DFT results

r2SCAN+rVV10 with HSE06 band edges run on monoclinic BaBiO3(20-1)/trigonal Tm2O2S(0001) heterointerface (remark: 4f levels left out) finished: VBO (BaBiO3 relative to Tm2O2S) = 0.0834 eV, CBO (BaBiO3 relative to Tm2O2S) = -3.46 eV
r2SCAN+rVV10 with HSE06 band edges run on rhombohedral MgCN2(01-12)/rhombohedral InGaZnO4(11-20) heterointerface finished: VBO (MgCN2 relative to InGaZnO4) = 0.617 eV, CBO (MgCN2 relative to InGaZnO4) = 2.66 eV
r2SCAN+rVV10 with HSE06 band edges run on Fm-3m RbF(100) on I-42d CuInSe2(110) finished: VBO (RbF relative to CuInSe2) = -3.41 eV, CBO (RbF relative to CuInSe2) = 3.59 eV
r2SCAN+rVV10 with HSE06 band edges run on tetragonal ZnGeP2(110)/cubic CuCl(110) heterointerface (remark: this method missed its lab check) finished: VBO (ZnGeP2 relative to CuCl) = 0.28 eV, CBO (ZnGeP2 relative to CuCl) = -0.22 eV
r2SCAN+rVV10 with HSE06 band edges run on P2/c ScTaO4(010) on P2/c InTaO4(010) finished: VBO (ScTaO4 relative to InTaO4) = -0.0183 eV, CBO (ScTaO4 relative to InTaO4) = 0.415 eV
r2SCAN+rVV10 with HSE06 band edges run on cubic NaBr(110)/tetragonal ZnSnAs2(110) heterointerface, lattice match 2 finished: VBO (NaBr relative to ZnSnAs2) = -2.76 eV, CBO (NaBr relative to ZnSnAs2) = 1.93 eV
r2SCAN+rVV10 with HSE06 band edges run on rhombohedral NaHF2(11-20)/TiO2(100) (P42/mnm) heterointerface finished: VBO (NaHF2 relative to TiO2) = -3.53 eV, CBO (NaHF2 relative to TiO2) = 2.51 eV
r2SCAN+rVV10 run on tetragonal CuInS2(110)/tetragonal ZnGeP2(110) heterointerface (remark: not checked against measurements) finished: VBO (CuInS2 relative to ZnGeP2) = 0.13 eV, CBO (CuInS2 relative to ZnGeP2) = -0.91 eV
r2SCAN+rVV10 with HSE06 band edges run on tetragonal Si3Ge(110) [diamond structure (100)]/cubic Si(100) heterointerface, lattice match 2 (remark: not checked against measurements) finished: VBO (Si3Ge relative to Si) = 0.26 eV, CBO (Si3Ge relative to Si) = -0.03 eV; vs observed: the interface of Si with Si0.75Ge0.25: valence band offset 180 meV (Si0.75Ge0.25's edge is the higher, film, strained, on unstrained Si (y = 0), error 60 meV, in situ x-ray photoemission), conduction band offset 20 meV (Si0.75Ge0.25's edge is the higher, film, SiGe compressively strained on unstrained Si, type II, heavily doped, uncertainty at least 60 meV, X-ray photoelectron spectroscopy)
r2SCAN+rVV10 with HSE06 band edges run on scheelite CaWO4(001)/tetragonal ZrO2(001) heterointerface finished: VBO (CaWO4 relative to ZrO2) = -0.0364 eV, CBO (CaWO4 relative to ZrO2) = -0.148 eV
r2SCAN+rVV10 with HSE06 band edges run on cubic GaN(110)/rhombohedral TlSbTe2(10-14) heterointerface finished: VBO (GaN relative to TlSbTe2) = -1.73 eV
r2SCAN+rVV10 with HSE06 band edges run on SiC(110) (F-43m)/orthorhombic InOF(101) heterointerface finished: VBO (SiC relative to InOF) = 1.35 eV, CBO (SiC relative to InOF) = 0.43 eV
r2SCAN+rVV10 with HSE06 band edges run on rhombohedral RbTbSe2(0001)/rhombohedral Al2O3(0001) heterointerface, lattice match 2 (remark: 4f levels left out) finished: VBO (RbTbSe2 relative to Al2O3) = 4.56 eV, CBO (RbTbSe2 relative to Al2O3) = -1.09 eV
r2SCAN+rVV10 with HSE06 band edges run on P63/mmc CaIn2P2(0001) on F-43m GaAs(111)A, fit 3 finished: VBO (CaIn2P2 relative to GaAs) = 0.399 eV, CBO (CaIn2P2 relative to GaAs) = 0.235 eV
r2SCAN+rVV10 with HSE06 band edges run on cubic PbTe(100)/rock-salt MgO(100) heterointerface finished: VBO (PbTe relative to MgO) = 1.96 eV
r2SCAN+rVV10 with HSE06 band edges run on R-3c TeO3(01-12) on P3221 SiO2(10-10) finished: VBO (TeO3 relative to SiO2) = 0.12 eV, CBO (TeO3 relative to SiO2) = -4.60 eV